crystal	symmetry	method	energy above the convex hull [meV atom⁻¹]	E_coh [eV atom⁻¹]	ρ_calc [g/cm³]
C11H11N3O7	P-1	r²SCAN+rVV10	204	5.01	1.64
C9H6Br2Cl2N4O2	P-1	r²SCAN+rVV10	217	4.77	2.32